Simulation summary

Ge₃C₂ (I4̄m2, tetragonal) by DFT (PBEsol) (remark: doubtful) → DOS within ~0.2 eV of EF 0.356 states/eV per atom
NiS₂ (P6₃mc, hexagonal), -3.6% uniaxial strain along [11-20], other dimensions held by r2SCAN+D3(BJ) → DOS within ~0.2 eV of EF 0.302 states/eV per atom, energy difference ΔE with respect to the unstrained lattice 13.45 meV/atom, uniaxial normal stress (compression negative) -7.609 GPa